Task: estimate the GGA-PBEsol result for Al5In2Sb6As (space group R3m).
Answer: conventional cell volume (hexagonal axes, Z = 3) 1254 Å³

Task: estimate the PET-OMat-S+D3(BJ) (machine-learned potential) result for In3GaP2Sb2 (space group Cm).
Answer: conventional cell volume (16 atoms) 457.2 Å³

Q: What does r2SCAN+SOC give for ZnHg3Se2Te2 (space group R3m)?
A: The conventional cell volume (hexagonal axes) is 732.0 Å³, the number of formula units Z is 3 and the volume per atom is 30.50 Å³.

Q: What does vdW-DF give for Al3Ga2In3P7N (space group Cm)?
A: The conventional cell volume (Z = 2) is 718.0 Å³.

Task: estimate the GGA-PBEsol result for NaLiMg2I6 (space group Cm).
Answer: conventional cell volume 724.7 Å³ and number of formula units Z 2

Q: What does r²SCAN give for BiSrBa2O5 (space group Cmc2_1)?
A: The conventional cell volume is 657.0 Å³, the number of atoms in the cell is 36 and the volume per atom is 18.25 Å³.

Q: What does MACE-MPA-0+D3(BJ) (machine-learned potential) give for ordered WSe1.5S0.5 (space group Cm)?
A: The conventional cell volume is 476.2 Å³ and the number of atoms in the cell is 24.

Task: estimate the SCAN result for SnO2 (space group P4_2/nmc).
Answer: conventional cell volume 67.46 Å³ and number of formula units Z 2

Task: estimate the r²SCAN result for SnMg2SiAs4 (space group I-42m).
Answer: conventional cell volume 404.8 Å³ and number of formula units Z 2

Q: What does EAM (force field) give for Mo4W (space group I4/m)?
A: The conventional cell volume is 157.2 Å³ and the number of formula units Z is 2.

Task: estimate the r²SCAN result for AlGa2InAs2N2 (space group Cm).
Answer: conventional cell volume (16 atoms) 279.3 Å³

Q: What does GGA-PBE give for ScBa6K (space group P-6m2)?
A: The conventional cell volume is 450.9 Å³ and the number of atoms in the cell is 8.

Task: estimate the GGA-PBEsol result for Sn2Ge3SSe4 (space group Cm).
Answer: conventional cell volume 461.9 Å³ and number of atoms in the cell 20

Task: estimate the r²SCAN result for RhRb6F12 (space group P-1).
Answer: conventional cell volume 360.4 Å³ and number of atoms in the cell 19

Task: estimate the MACE-MPA-0 (machine-learned potential) result for NbYO4 (space group Cmmm).
Answer: conventional cell volume 165.2 Å³ and number of atoms in the cell 12

Task: estimate the PW91 result for Al2Ni (space group I4/mmm).
Answer: conventional cell volume (6 atoms) 80.68 Å³ and volume per atom 13.45 Å³

Q: What does HSE give for CaAl2Te4 (space group I422)?
A: The conventional cell volume is 443.2 Å³ and the number of atoms in the cell is 14.

Task: estimate the r²SCAN result for Cu2RhCa6 (space group P2_1/c).
Answer: conventional cell volume 533.3 Å³ and number of formula units Z 2

Task: estimate the GGA-PBEsol result for Al4Cu (space group R-3m).
Answer: conventional cell volume (hexagonal axes) 225.6 Å³ and number of atoms in the cell 15

Q: What does HSE give for PtSrO3 (space group Cmcm)?
A: The conventional cell volume (20 atoms) is 247.9 Å³ and the volume per atom is 12.39 Å³.

Q: What does GGA-PBEsol give for hexagonal SnNi3?
A: The conventional cell volume is 99.35 Å³ and the number of formula units Z is 2.

Task: estimate the PET-MAD-S 1.6 (machine-learned potential) result for zinc-blende InN.
Answer: conventional cell volume (8 atoms) 124.8 Å³ and volume per atom 15.59 Å³

Task: estimate the B3LYP result for RbFeF6 (space group R-3m).
Answer: conventional cell volume (hexagonal axes, Z = 3) 398.4 Å³ and volume per atom 16.60 Å³

Task: estimate the r²SCAN result for Pb15TlTe16 (space group Im-3m).
Answer: conventional cell volume (64 atoms) 2227 Å³